Computed values

Calculations on AlSCl (space group R3m) (uniaxial [11-20] strain of -0.8%) with HSE06+BSE yield a median of the energy distribution of optical transitions of 7.742 eV. Calculations on ErBiO3 (space group Pnma) with hybrid DFT (HSE06) yield a mass per unit volume of 9.62 g/cc and a ΔE vs. competing phases of 52 meV per atom. With DFT (r2SCAN), we obtain for CaCuScTe2S (space group Cmcm) a cell volume per atom of 23.6 Å³/atom. With DFT (r2SCAN), we obtain for CdIrF6 (space group R-3) a me* of 19.00 m_0. Calculations on BaFe2(PO4)2 (space group P1) (T/K = 600) with r²SCAN+U yield a median speed of the phonons responsible for heat conduction along the hardest heat-flow direction of 1.8 km/s and a median phonon lifetime (heat-carrying modes, minimum-κ direction) of 2.9 ps. Calculations on cubic PbS (111) covered by trigonal CaMg2Bi2 (0001) with r²SCAN+rVV10 yield a work per unit area to separate the interface into two free surfaces of 0.86 J/m^2 and a closest atomic contact across the interface of 2.47 Å. With r²SCAN+rVV10, we obtain for NaSnN (space group P6_3mc) a m* of holes parallel to the (001) plane of 2.6 m_0 and a hole effective mass along the c axis of 0.52 m_0. With r²SCAN+U, we obtain for a random alloy of V0.5Ir0.5O2 (space group P42/mnm) a mean V–O NN distance of 1.94 Å and a mean Ir–O NN distance of 1.98 Å. Calculations on Sm3Fe5O12 garnet with r²SCAN+U yield a dNN(Fe–O) of 1.88 Å and a dNN(Sm–O) of 2.40 Å. With DFT (r2SCAN), we obtain for Sr4LaAg5 (space group P4/mmm) a reflectance at 450 nm of 46 %, a reflectance at 550 nm of 43 %, a reflectance at 633 nm of 41 % and a reflectance at 650 nm of 43 %. With r²SCAN+rVV10, we obtain for Sn4BiSbTe2 (space group P2/m) a formation energy per atom of -0.08 eV per atom. Calculations on Cd32SnSe23S8 (space group Cm) (treated as non-magnetic) with HSEsol yield a formation energy per atom of -0.67 eV per atom. With hybrid DFT (HSE06), we obtain for Co2PdAl4 (space group Imm2) a DOS near EF (about ±0.2 eV) of 0.331 states/eV per atom. With DFT (r2SCAN), we obtain for Mn2FeRu (space group F-43m) a fractional change in magnetic moment per fractional change in volume of 0.72. With DFT (r2SCAN), we obtain for Zr6AgAu (space group I4/mmm) a bulk modulus K of 110 GPa. With hybrid DFT (HSE06), we obtain for Sr2ZrVO6 (space group P2_1/c) a max abs(m) in V atomic spheres of 0.79 Bohr magnetons. With DFT (r2SCAN), we obtain for Ta5W4 (space group I4/mmm) a DOS at EF with SOC of 0.87 per eV per atom and a cohesive energy including spin-orbit coupling of 7.60 eV per atom. With DFT (r2SCAN), we obtain for Ag4Al5 (space group P-1) a second-order elastic constant C45 of 0.7 GPa, a second-order elastic constant C46 of -8.3 GPa and a second-order elastic constant C56 of -3.0 GPa. With DFT (r2SCAN), we obtain for Mg2Rh4GaSn (space group P4/mmm) an interband part of Im ε(ω) at a photon energy of 0.5 eV of 15, an interband part of Im ε(ω) at a photon energy of 0.75 eV of 18, an interband part of Im ε(ω) at a photon energy of 1 eV of 23, an interband part of Im ε(ω) at a photon energy of 1.25 eV of 26, an interband part of Im ε(ω) at a photon energy of 1.5 eV of 23 and an interband part of Im ε(ω) at a photon energy of 2 eV of 18. With DFT (r2SCAN), we obtain for AgIn4Sn (space group Fddd) a ρλ figure of merit along the worst transport axis of 11.9 ×10⁻¹⁶ Ω m². With r²SCAN+rVV10, we obtain for Sr2SeBr2 (space group R-3m) a distance to the convex hull of 41 meV per atom, a cohesive energy (E_coh) of 4.28 eV per atom and a mass per unit volume of 4.05 g/cc. With r²SCAN+rVV10, we obtain for amorphous Al0.46Lu0.38Hf0.16Ox (remark: a learned potential made the glass) a mean Born effective charge of aluminum of 2.78 e, a mean Born effective charge of hafnium of 4.58 e, a mean Born effective charge of lutetium of 3.56 e and a mean Born effective charge of oxygen of -2.14 e. Calculations on the (11-20) surface of Ti2Ni3Cu (space group P-3m1) (slab thickness = 8.3 Å) with TASK yield a DOS near EF (about ±0.2 eV) of 0.771 states/eV per atom. Calculations on Cu2Au5Si (space group Cmcm) with DFT (r2SCAN) yield a Re(ε) at 633 nm of -15 and an imaginary permittivity ε″ at 633 nm of 16. Calculations on BaCaMgSbP (space group Cmc21) (at 300 K) with r²SCAN+rVV10 yield a 50% quantile of the κL-weighted phonon frequency distribution for a 100 nm grain size of 53 cm-1 and a 90% quantile of the κL-weighted phonon frequency distribution for a 100 nm grain size of 177 cm-1. Calculations on Mn2Pd9Al (space group P4/mmm) with DFT (r2SCAN) yield a cell volume per atom of 14.7 Å³/atom. With r²SCAN+rVV10 with HSE06 band edges, we obtain for the point defect N(Te) in ordered CuGa0.5Al0.5Te2 (space group I-4) (growth conditions most conducive to defect formation) a defect formation energy ΔHD,q (q = 0, EF = EV) of 3.64 eV and a defect formation energy ΔHD,q (q = -1, EF = EV) of 3.68 eV. Calculations on Ba3Yb2MoO9 (space group P-3m1) with DFT (r2SCAN) yield a cell volume per atom of 15.0 Å³/atom. With r²SCAN+U, we obtain for YCrIrO6 (space group P-31c) (T/K = 600) a phonon frequency at which cumulative κ_lat reaches 50% of the total of 66 cm-1 and a phonon frequency at which cumulative κ_lat reaches 90% of the total of 170 cm-1. Calculations on the point defect F(i) in LiTiF5 (space group C2/c) with r²SCAN with HSE06 band edges yield a no. of unpaired electrons for defect charge +1 of 0.00, a no. of unpaired electrons for defect charge 0 of 1 and a no. of unpaired electrons for defect charge -1 of 0.00. Calculations on Sc4MgIr3 (space group R-3m) with DFT (r2SCAN) yield a second-order elastic constant C11 of 226 GPa, a second-order elastic constant C12 of 101 GPa, a second-order elastic constant C13 of 88.4 GPa, a second-order elastic constant C33 of 223 GPa, a second-order elastic constant C44 of 64.0 GPa and a second-order elastic constant C14 of -7.9 GPa. Calculations on ordered Ta0.25Nb0.75S2 (space group R-3m) with r²SCAN+rVV10 yield a DOS at EF with SOC of 0.58 per eV per atom and a cohesive energy including spin-orbit coupling of 5.54 eV per atom.